Calculated properties

Hf0.62Ta0.38O2.19 glass by r²SCAN+rVV10 (remark: a learned potential made the glass) => vibrational specific heat (harmonic, T = 500 K) 0.329 kJ/(kg K), vibrational specific heat (harmonic, T = 600 K) 0.340 kJ/(kg K)
amorphous Zn78Sn22 oxide by r²SCAN+rVV10 (remark: a learned potential made the glass) => vibrational specific heat (harmonic, T = 500 K) 0.523 kJ/(kg K), vibrational specific heat (harmonic, T = 600 K) 0.537 kJ/(kg K)
Se0.53As0.21In0.17Te0.09 glass by r²SCAN+rVV10 (remark: a learned potential made the glass) => vibrational specific heat (harmonic, T = 100 K) 0.208 kJ/(kg K), vibrational specific heat (harmonic, T = 150 K) 0.242 kJ/(kg K), vibrational specific heat (harmonic, T = 200 K) 0.258 kJ/(kg K), vibrational specific heat (harmonic, T = 250 K) 0.266 kJ/(kg K), vibrational specific heat (harmonic, T = 300 K) 0.270 kJ/(kg K), vibrational specific heat (harmonic, T = 400 K) 0.275 kJ/(kg K)
silicon-boron-nitrogen-hydrogen glass (15 at.% Si, 17 at.% B, 38 at.% N and 30 at.% H, 2.367 g/cc) by r²SCAN+rVV10 (remark: a learned potential made the glass) => vibrational specific heat (harmonic, T = 500 K) 1.34 kJ/(kg K), vibrational specific heat (harmonic, T = 600 K) 1.48 kJ/(kg K)